Computed values

Ba3Au2In4 [C2/m] | r2SCAN meta-GGA | bulk modulus K 37 GPa
amorphous Si54Hf25Nb13Ga8 oxide | r²SCAN with HSE06's shift (remark: a learned potential made the glass) | computed Eg (Tauc) 4.615 eV | index of refraction at 633 nm 1.744
FrNa2PS4 [I-42m] | r²SCAN with spin–orbit coupling | SOC-induced valence-band spin splitting 3 meV | valence-band spin-splitting strength αv 0.07 eV Å | conduction-band spin splitting 0.00 meV
Lu6WO12 [R-3], temperature: 900, bands: hse06, carriers: electrons, doping: 19 | perturbation theory (r²SCAN) | clamped-ion permittivity ε∞ used for AMSET transport calculations 4.4
beta-K2Te2 | r²SCAN with spin–orbit coupling (remark: The undoped crystal's own electrons and holes change the coefficient by 10 μV/K or more up to 10¹⁹ per cm³ at 900 K, and the second set's often at heavier doping and lower temperature too. Those values hang on the gap, and on giving electrons and holes the same relaxation time. r2SCAN usually makes a gap too narrow. HSE06 gives these bands a gap of 1.19 eV) | undoped thermopower at 600 K with ∇T along a -119 μV K⁻¹ | undoped thermopower at 900 K with ∇T along a -126 μV K⁻¹
ScGeO (102) surface [P4/nmm, No. 129] | DFT (PBEsol) | workfunction 3.87 eV
Au2AgCu2Pd2 [C2/m, No. 12] | r2SCAN meta-GGA | E_f -0.10 eV per atom
SrAu2S2 [I41/amd], Au vacancy, in the growth that favours it most | r²SCAN+rVV10 with HSE06 band edges | formation energy (EF = Eg/2) 0.29 eV
amorphous Co88Zr12 | r2SCAN meta-GGA (remark: a learned potential made the glass) | gravimetric density 8.534 g/cm3 | formation energy per atom (E_form) 0.008 eV per atom
PtCa2Sb [P21/m, No. 11] | r²SCAN+rVV10 | platinum 5d occupation number per atom 9.4 | Pt 5d-band center vs. EF (occupied states) -2.69 eV | antimony 5s occupation number per atom 1.7 | Sb 5s-band center vs. EF (occupied states) -9.52 eV | antimony 5p occupation number per atom 4.4 | Sb 5p-band center vs. EF (occupied states) -2.55 eV
Ca10(PO4)6Te [P-3] | r2SCAN meta-GGA | C15 -5.0 GPa
In2MgS4 [Fd-3m, No. 227] | r2SCAN meta-GGA | principal component of the electric field gradient at the magnesium site 0.00 ×10²¹ V/m² | principal component of the electric field gradient at the indium site -0.88 ×10²¹ V/m² | electric field gradient asymmetry η at the indium nucleus 0.00 | magnitude of CQ(In) 16.4 MHz | highest nuclear quadrupole resonance frequency of indium 2.73 MHz | principal component of the electric field gradient at the sulfur site -0.22 ×10²¹ V/m²
SeS2 [P1] | r²SCAN+rVV10 | bulk modulus K 10 GPa
Rh2As [Fm-3m] | r2SCAN meta-GGA | E_f -0.53 eV per atom
Ag3Hg4 [I4/mmm, No. 139] | PET-OMat-S (machine-learned potential) | mean atomic volume 21.5 Å³/atom
Pd2BiAs [P21/c] | HSE06 hybrid DFT | computed bandgap energy 0.00 eV
CaMg5(CO3)(PO4)3(OH) [P-1, No. 2] | r²SCAN+rVV10 | hydrogen 1s occupation number per atom 0.3 | occupied H 1s band centre relative to the VBM -4.99 eV | carbon 2p occupation number per atom 1.4 | occupied C 2p band centre relative to the VBM -5.95 eV | phosphorus 3p occupation number per atom 1.0 | occupied P 3p band centre relative to the VBM -5.13 eV
GaCu3Ac4O12 [Im-3m, No. 229] | r2SCAN meta-GGA | net spin moment 0.00 μ_B/atom
ordered Mg0.25Zn0.75Au [P4/mmm, No. 123] | r2SCAN meta-GGA | computed bandgap energy 0.00 eV
Pd2CuSn [Fm-3m] | r2SCAN meta-GGA | ε″ (interband, 3 eV) 5.1 | ε″ (interband, 5 eV) 6.0
Ni5Pt2Fe7 [P4/mmm, No. 123] | DFT (PBEsol) | density of states within about 0.4 eV of the Fermi energy 0.818 states/eV per atom | spin polarization near EF -40.19 % | highest spin moment of any atom 2.632 Bohr magnetons
CuSiON (110) surface [Cmce, No. 64] | r2SCAN meta-GGA | surface energy 1.82 J m-2
Pd2MgSrSi2 [P-3m1, No. 164] | HSE06 hybrid DFT (remark: doubtful: it includes the strain energy of another functional's geometry) | E_f -0.74 eV per atom
Ti5Pd [P4/mmm], (110) surface, 6.1 Å film | r²SCAN+rVV10 | workfunction 4.03 eV